Simulation summary

* Ti$_8$ON$_3$ (C2/m): r2SCAN net magnetic moment 0.00 μB per atom